Calculations on Al2 Br1 I1 S2 (Pmm2) with MACE-MPA-0+D3(BJ) (machine-learned potential) yield a unit cell volume of 145.9 Å³ and a number of formula units Z of 1. With DFT (PBEsol), we obtain for As2 Au1 In1 (C2/m) a unit cell volume of 172.6 Å³, a number of atoms in the cell of 8 and a volume per atom of 21.58 Å³. With SevenNet-0 (machine-learned potential), we obtain for Ca6 O8 Ti1 (Fm-3m) a unit cell volume (60 atoms) of 859.2 Å³. Calculations on Mg2 S5 Te1 (C2/c) with DFT (r2SCAN) yield a unit cell volume of 701.1 Å³ and a number of atoms in the cell of 32. Calculations on Li3 O4 U1 (I4/mmm) with hybrid DFT (HSE06) yield a unit cell volume (16 atoms) of 166.6 Å³. With DFT (PBEsol), we obtain for Be2 Ni1 O6 Pd1 (R3) (remark: doubtful: it relaxed to a cell whose proportions differ from the given one's by over 8%) a unit cell volume (hexagonal axes, 30 atoms) of 257.5 Å³ and a volume per atom of 8.583 Å³. Calculations on NiMnTc2O6 (R3) with r2SCAN+U yield a unit cell volume (hexagonal axes, 30 atoms) of 327.3 Å³. With PBEsol+D3(BJ), we obtain for Cd3 Se1 Te2 (P3m1) a unit cell volume (6 atoms) of 184.4 Å³ and a volume per atom of 30.73 Å³. With DFT (r2SCAN), we obtain for I2 O4 Pb3 Se1 (Amm2) a unit cell volume of 444.1 Å³ and a number of formula units Z of 2. Calculations on Cd3 O4 Sr1 (R-3m) with DFT (PBEsol) yield a unit cell volume (hexagonal axes, 24 atoms) of 332.5 Å³ and a volume per atom of 13.85 Å³. With rev-vdW-DF2, we obtain for S1 Se2 (P3m1) a unit cell volume of 66.45 Å³ and a number of formula units Z of 1. With DFT (r2SCAN), we obtain for Mn3CoP4 (Pm) a unit cell volume (Z = 1) of 96.72 Å³. Calculations on tiemannite (mercury(II) selenide) with DFT (r2SCAN) yield a unit cell volume (8 atoms) of 237.5 Å³ and a volume per atom of 29.69 Å³. With DFT (r2SCAN), we obtain for Ca3 N1 Sb1 (P6$_3$/mmc) a unit cell volume (10 atoms) of 241.1 Å³. Calculations on Ba2 Be1 N2 (I4/mmm) with DFT (r2SCAN) yield a unit cell volume of 204.2 Å³ and a number of formula units Z of 2. With PET-OMat-S (machine-learned potential), we obtain for NiCu (P-6m2) a unit cell volume of 22.39 Å³ and a number of formula units Z of 1. Calculations on Co2 Cu7 (P-31m) with DFT (r2SCAN) yield a unit cell volume of 101.8 Å³, a number of formula units Z of 1 and a volume per atom of 11.31 Å³. With hybrid DFT (HSE06), we obtain for BiSb (bismuth antimonide) (R3m) a unit cell volume (hexagonal axes) of 201.5 Å³ and a number of atoms in the cell of 6. With r2SCAN+rVV10, we obtain for SnSbSe3 (R3m) a unit cell volume (hexagonal axes, 15 atoms) of 395.7 Å³. With r2SCAN+SOC, we obtain for Cu1 Li2 Sn2 (I4$_1$/amd) a unit cell volume of 376.4 Å³, a number of atoms in the cell of 20 and a volume per atom of 18.82 Å³. Calculations on SmH2 (Fm-3m) with MACE-MPA-0 (machine-learned potential) yield a unit cell volume (Z = 4) of 155.9 Å³. Calculations on B1-molybdenum mononitride (Fm-3m) with PET-OMAD-S (machine-learned potential) yield a unit cell volume of 79.17 Å³ and a number of atoms in the cell of 8. Calculations on Nd$_2$Ti$_2$O$_7$ (neodymium dititanate) (P-1) with DFT (r2SCAN) yield a unit cell volume (Z = 4) of 545.2 Å³ and a volume per atom of 12.39 Å³. With SevenNet-0 (machine-learned potential), we obtain for Co1 Mo6 Rh1 (Pm-3) a unit cell volume (Z = 1) of 121.7 Å³.